DFT results

1. C<sub>11</sub>H<sub>17</sub>F<sub>3</sub>N<sub>2</sub>O<sub>2</sub> (P-1): r²SCAN+rVV10 calculated least direct gap 3.27 eV
2. ordered Sr<sub>0.75</sub>Ca<sub>0.25</sub>O (P-43m): MACE-MPA-0 (machine-learned potential) bulk modulus 62 GPa
3. HfAg2 (I4/mmm): the learned potential PET-MAD, at its own relaxed structure and not DFT's volume in a learned potential, at its own relaxed structure 18.43 Å³ per atom, formation energy in a learned potential, at its own relaxed structures -0.006 eV per atom, energy above rivals in a learned potential, at its own relaxed structures 67 meV per atom
4. As<sub>4</sub>EuMg<sub>5</sub> (P-3m1): DFT (r2SCAN) states at the Fermi level 0.068 per eV per atom
5. FeAs4 (C2221), Se on As's site, site 8c at 0.18 0.19 0.62: r²SCAN with HSE06 band edges transition level above valence band (+1/0) 1.40 eV, transition level below conduction band (+1/0) 0.10 eV
6. Tb(SO<sub>4</sub>)F·H<sub>2</sub>O (P2<sub>1</sub>/c): DFT (r2SCAN) distance to the next valence band 0.00 eV
7. BeCrRbTe<sub>3</sub> (Cmcm): r²SCAN+rVV10 electrons per atom (filled shells, Te 5p) 4.5, band centre from the Fermi level (filled shells, Te 5p) -2.54 eV
8. amorphous Zn75Sn16Ge9 oxide: r²SCAN+rVV10 (remark: a learned potential made the glass) harmonic heat capacity (100 K) 0.217 J/(g K), harmonic heat capacity (150 K) 0.308 J/(g K), harmonic heat capacity (200 K) 0.378 J/(g K), harmonic heat capacity (250 K) 0.429 J/(g K), harmonic heat capacity (300 K) 0.465 J/(g K), harmonic heat capacity (400 K) 0.512 J/(g K)